DFT results

## orthorhombic PbSi3CGe3 (space group No. 38)
DFT-PBEsol results
unit-cell volume (16 atoms): 300.1 Å³

## orthorhombic intermetallic TaMo (space group No. 65)
DFT-PBE results
unit-cell volume (4 atoms): 67.61 Å³
volume per atom: 16.90 Å³

## rhombohedral intermetallic YRuCo2Ga4 (space group No. 166)
DFT-PBEsol results
unit-cell volume (hexagonal axes): 361.2 Å³
number of atoms in the cell: 24

## Pb4N2HCl (space group R-3m)
PET-OMAD-S (machine-learned potential) results
unit-cell volume (hexagonal axes): 464.1 Å³
number of formula units Z: 3

## Cr3Si-type V3As
hybrid DFT (HSE06) results
unit-cell volume: 102.4 Å³
number of formula units Z: 2
volume per atom: 12.80 Å³

## CaLaMg (space group P4/nmm)
DFT (r2SCAN) results
unit-cell volume: 206.6 Å³
number of formula units Z: 2

## monoclinic silver lead tin bromide AgPbSn2Br8 (space group No. 10)
r2SCAN+rVV10 results
unit-cell volume: 393.4 Å³
number of atoms in the cell: 12
volume per atom: 32.78 Å³

## monoclinic manganese chromium telluride Mn2CrTe6 (space group No. 12)
r2SCAN+rVV10 results
unit-cell volume (Z = 2): 475.7 Å³
volume per atom: 26.43 Å³

## orthorhombic magnesium mercury zinc telluride MgHg2Zn2Te5 (space group No. 44)
DFT-PBEsol results
unit-cell volume (20 atoms): 631.0 Å³

## tetragonal KCs2OBr (space group No. 123)
SevenNet-l3i5 (machine-learned potential) results
unit-cell volume: 186.6 Å³
number of formula units Z: 1

## Cd2Be4S3Se3 (space group P3m1)
DFT (r2SCAN) results
unit-cell volume: 230.7 Å³
number of atoms in the cell: 12

## MgW2CoP4 (space group P-3m1)
r2SCAN+rVV10 results
unit-cell volume: 116.3 Å³
number of formula units Z: 1

## MgAl2HfO6 (space group Imm2)
MACE-MPA-0 (machine-learned potential) results
unit-cell volume (20 atoms): 195.7 Å³

## rhombohedral strontium cobalt iridium oxide Sr3CoIrO6 (space group No. 167)
DFT (r2SCAN) results
unit-cell volume (hexagonal axes): 885.1 Å³
number of atoms in the cell: 66

## orthorhombic hafnium niobium titanium oxide HfNb2TiO8 (space group No. 47)
MACE-MPA-0 (machine-learned potential) results
unit-cell volume: 144.9 Å³
number of formula units Z: 1

## trigonal MgZnO4H4 (space group No. 164)
rev-vdW-DF2 results
unit-cell volume: 81.80 Å³
number of atoms in the cell: 10

## triclinic thallium tungsten oxide Tl2W2O7 (space group No. 2)
DFT (r2SCAN) results
unit-cell volume (Z = 2): 406.3 Å³

## trigonal ZrHf4Se8Te2 (space group No. 156)
rev-vdW-DF2 results
unit-cell volume: 389.9 Å³
number of formula units Z: 1
volume per atom: 25.99 Å³

## Ag3CuF6 (space group R-3)
r2SCAN+rVV10 results
unit-cell volume (hexagonal axes): 387.9 Å³
number of atoms in the cell: 30
volume per atom: 12.93 Å³

## rhombohedral lead iron manganese oxide PbFe3Mn4O12 (space group No. 148)
PBE+U results
unit-cell volume (hexagonal axes, 60 atoms): 645.6 Å³

## rhombohedral cerium hafnium nitride CeHf6N9 (space group No. 148)
DFT-PBEsol results
unit-cell volume (hexagonal axes): 664.8 Å³
number of formula units Z: 3
volume per atom: 13.85 Å³

## monoclinic intermetallic Fe2Co2Ni (space group No. 12)
SevenNet-0 (machine-learned potential) results
unit-cell volume (10 atoms): 111.4 Å³

## tetragonal rubidium thallium chloride Rb2TlCl5 (space group No. 107)
DFT-PBEsol results
unit-cell volume (Z = 2): 532.6 Å³
volume per atom: 33.29 Å³

## rhombohedral gallium bismuth sulfide GaBiS2 (space group No. 166)
DFT-PBEsol results
unit-cell volume (hexagonal axes): 270.1 Å³
number of atoms in the cell: 12

## trigonal GeSi4C4Sn (space group No. 156)
DFT (r2SCAN) results
unit-cell volume: 131.6 Å³
number of formula units Z: 1
volume per atom: 13.16 Å³

## WFe2Al (space group Fm-3m)
DFT-PBE results
remark: not the ground state
unit-cell volume (16 atoms): 200.5 Å³
volume per atom: 12.53 Å³

## orthorhombic GeS2F12 (space group No. 58)
r2SCAN+rVV10 results
unit-cell volume: 416.7 Å³
number of atoms in the cell: 30

## Pt2Au (space group P-3m1)
DFT (LDA) results
unit-cell volume (3 atoms): 46.22 Å³
volume per atom: 15.41 Å³

## cubic scandium hafnium phosphide ScHf3P4 (space group No. 221)
r2SCAN+rVV10 results
unit-cell volume: 142.7 Å³
number of formula units Z: 1

## monoclinic Ga2S3
DFT-PBEsol results
unit-cell volume (Z = 4): 431.3 Å³

## orthorhombic radium strontium palladium oxide RaSr2PdO5 (space group No. 71)
DFT (r2SCAN) results
unit-cell volume (Z = 2): 282.0 Å³

## monoclinic ZnCu2GeTe3S (space group No. 8)
r2SCAN+rVV10 results
unit-cell volume (16 atoms): 390.7 Å³